Computed values

RhPt2 in Pnma by r2SCAN → volume 14.9 Å³/atom